First-principles data

When triclinic AgMnTe2 [#1] is calculated with HSE06, the computed band gap is 0.00 eV.

When tetragonal TiPdNi2Ge2 [#99] is calculated with SevenNet-0 (machine-learned potential), the lowest optical phonon at the zone centre (negative if imaginary) is 59.00 cm⁻¹.